Calculations on Ca$_{2}$PdTe (calcium palladium telluride) (space group Cmcm) with DFT-r2SCAN yield a bulk elastic modulus of 40 GPa.
Calculations on Ba$_{2}$Sr$_{3}$As$_{4}$ (barium strontium arsenide) (space group P2$_{1}$/c) with r²SCAN+rVV10 yield an avg. Bader charge (Ba) of 1.26 e, an avg. Bader charge (Sr) of 1.38 e and an avg. Bader charge (As) of -1.66 e.
Calculations on the Hf-Pd-Ga compound HfPdGa$_{2}$ (space group P4/mmm) with DFT-r2SCAN yield a volume per atom of 16 Å3/atom.
Calculations on BaTaSbO$_{6}$ (space group P$\bar{3}$1c) with DFT-r2SCAN yield an energy above the convex hull of 42 meV atom⁻¹, a cohesive energy of the solid of 5.92 eV/atom, a theoretical density of 6.26 g cm⁻³ and a spin-orbit-corrected formation energy per atom of -2.631 eV/atom.
With DFT-r2SCAN, we obtain for MgZnGe (magnesium zinc germanide) (space group F$\bar{4}$3m) a theoretical density of 4.854 g cm⁻³, a mean nearest-neighbour (NN) spacing of 2.622 Å, an a-axis lattice constant of 6.056 Å and a mean bond length between the Ge site and its 4 nearest neighbours of 2.622 Å.
Calculations on the Y-Sc-Ag compound YSc$_{4}$Ag$_{5}$ (space group P4/mmm) with DFT-r2SCAN yield a L* of 68, a CIELAB a* of 7, a b* value of 2 and a CIELAB chroma of 7.
With DFT-r2SCAN, we obtain for SrHf$_{15}$O$_{31}$ (strontium hafnium oxide) (space group P1) a shear modulus μ of 86.7 GPa, a Young's modulus of 227 GPa, a Poisson's ratio ν of 0.31, a theoretical density of 9.59 g cm⁻³, an incompressibility K of 195 GPa and an A^U of 0.34.
With DFT-r2SCAN, we obtain for VCrB4 (space group P6/mmm) a magnetic transition temperature from mean-field theory (MFT) of 819 K, a Θ$_{CW}$ of 713 K and an energy span of the magnon dispersion of 296 meV.